Calculated properties

With r2SCAN, we obtain for Ba$_{2}$MgPd$_{4}$Sb$_{3}$ in P-4m2, No. 115 a calculated E$_{g}$^SOC of 0.00 eV.

With HSE06, we obtain for a random solid solution of ZnGeP$_{0.75}$As$_{1.25}$ in I-42d, No. 122 a calculated E$_{g}$^SOC of 1.44 eV.